Simulation summary

Crystal & Space group & Theory & Result \\
\hline
AlAsPTl & No. 25 & GGA-PBE & unit cell volume 103.1 Å³; number of atoms in the cell 4 \\
Fe3Mn2Ni4Pt & No. 99 & MACE-MPA-0 (machine-learned potential) & unit cell volume 123.7 Å³; number of atoms in the cell 10 \\
Ge2HgSn2Te5 & No. 44 & LDA & unit cell volume 551.8 Å³; number of formula units Z 2 \\
ClNaO2 & No. 63 & GGA-PBEsol & unit cell volume (Z = 4) 237.7 Å³ \\
Co4Ge4Nb3 & No. 71 & r²SCAN & unit cell volume (Z = 2) 302.9 Å³ \\
AuBr8CsFe2 & No. 12 & r2SCAN+U+rVV10 & unit cell volume 826.8 Å³; number of formula units Z 2; volume per atom 34.45 Å³ \\
delta-AlHO2 & No. 31 & GGA-PBEsol & unit cell volume (8 atoms) 55.96 Å³; volume per atom 6.995 Å³ \\
Fe2Hf3In & No. 123 & GGA-PBEsol & unit cell volume (6 atoms) 102.3 Å³ \\
Ag4InZn & No. 12 & r²SCAN & unit cell volume 210.6 Å³; number of atoms in the cell 12 \\
Nb9S8 & P1 & GGA-PBEsol & unit cell volume (Z = 1) 300.0 Å³ \\
Ge6Si5Zr & No. 21 & PET-OMat-S (machine-learned potential) & unit cell volume (Z = 2) 560.7 Å³ \\
Na2SScSe3Y & No. 6 & r²SCAN & unit cell volume (Z = 1) 188.6 Å³ \\